| Formula | Symmetry | Functional | Absorption cross section per particle volume (C_abs/V) for a small sphere immersed in water, 400 to 700 nm [μm²/μm³] | Absorption cross section per particle volume (C_abs/V) for a small sphere immersed in water, 700 to 1350 nm [μm²/μm³] |
|---|---|---|---|---|
| WPd₄Au | Pmmm, No. 47 | r²SCAN | 10 | 3.3 |
| SrMgSn₂ | P4/mmm, No. 123 | r²SCAN | 19 | 3.7 |
| Nb4Rh5Zn | P4/mmm | r²SCAN | 11 | 4.8 |
| V₂CSe₂ | R-3m, No. 166 | r2SCAN+rVV10 | 11 | 4.9 |
| Nb₅W₂Mo₅ | C2/m, No. 12 | r²SCAN | 11 | 3.8 |
| Zr₃AgN | Cmcm, No. 63 | r²SCAN | 18 | 5.0 |
| CaPd6Au5 | Immm | r²SCAN | 19 | 5.8 |
| ScAlSi | Cmcm | r²SCAN | 12 | 4.2 |
| La₂AgAuSi₂ | P-6m2, No. 187 | r²SCAN | 17 | 5.4 |
| SrCa₂Au₄ | Immm, No. 71 | r²SCAN | 26 | 9.7 |
| CaRu₂P₂ | I4/mmm, No. 139 | r²SCAN | 17 | 7.0 |
| MgZrPd2Ag2In2 | P-4m2 | r²SCAN | 16 | 6.1 |
| Pt₂BiTe | P-3m1, No. 164 | r2SCAN+rVV10 | 15 | 3.6 |
| IrCuZn | C2/m | r²SCAN | 13 | 4.4 |
| Fe7Co | Immm | r²SCAN | 15 | 6.1 |
| Ba₂SrGa₂Si₂ | Immm, No. 71 | r²SCAN | 12 | 5.0 |
| Hf₂ZrTiN₄ | P2/m, No. 10 | r²SCAN | 59 | 1.5 |
| Pd₄Au₄Sn | I4/mmm, No. 139 | r²SCAN | 19 | 4.7 |
| YbMgGa₄ | P-6m2, No. 187 | r²SCAN | 7.2 | 3.3 |
| Y₅Au₂Sb | I4/mcm, No. 140 | r²SCAN | 24 | 6.6 |
| TaNb | P21/m | r²SCAN | 16 | 4.1 |
| BaVN₃ | P2₁/m, No. 11 | r²SCAN | 13 | 3.3 |
| Ca₂Pt₄Zn₃Ge | P-4m2, No. 115 | r²SCAN | 23 | 4.2 |
| ZrNi₂Ir | P4/mmm, No. 123 | r²SCAN | 7.2 | 3.1 |
| YPd₅Sn₂ | Immm, No. 71 | r²SCAN | 17 | 6.2 |
| La₂MgPt₄Si₃ | P-4m2, No. 115 | r²SCAN | 21 | 7.4 |
| HfTiZn | P4/nmm, No. 129 | r²SCAN | 12 | 4.8 |
| Ca7Pt2Ag2 | Imm2 | r²SCAN | 42 | 5.2 |
| Sc₂AgZn₃ | Pmm2, No. 25 | r²SCAN | 26 | 5.6 |
| V₃Ga₂N | P4₁32, No. 213 | r²SCAN | 14 | 5.1 |
| Sc4C2O | R-3m | r²SCAN | 15 | 12 |
| Mg₅In₄Bi | P4/mmm, No. 123 | r²SCAN | 10 | 1.3 |